Calculated properties

formula; symmetry; functional; electron effective mass [electron masses]
K3InV2Cl9; P-3m1; r²SCAN+U+rVV10; 4.40